Computed values

indium monotelluride (InTe) in C2/m, #12 was studied in r2SCAN+rVV10, where its formation energy equals -0.4 eV per atom. Experiment gives InTe (I4/mcm) a formation enthalpy of -17.2 kcal/mol (298 K).
wurtzite silicon carbide (at 3 GPa) was studied in DFT (PBEsol), where its lowest optical phonon at the zone centre (negative if imaginary) equals 251.4 cm⁻¹, its mean lattice thermal conductivity at 300 K equals 548.1 W/(m K), its lattice thermal conductivity across the c axis at 300 K equals 574.1 W/(m K), its lattice thermal conductivity along the c axis at 300 K equals 496.3 W/(m K) and its mean lattice thermal conductivity at 300 K with a single isotope of each element equals 624.8 W/(m K). As measured, SiC (6H, P63mc) at ambient pressure has a thermal conductivity of 4.9 W/(cm K) (in the basal plane, 298 K) and a thermal conductivity of 273 W/(m K) (single crystal, along c, 300 K, semi-insulating). As measured, SiC (hexagonal (listed as wurtzite), P63mc) at ambient pressure has a thermal conductivity of 4.9 W/(cm K).
Within DFT (PBEsol), Nb3Sb in Pm-3n (remark: doubtful) is found to have a density of states within about 0.2 eV of the Fermi level of 0.470 states/eV per atom.
Within DFT (r2SCAN), GdCu4Au in F-43m, #216 is found to have a shear modulus of 42 GPa.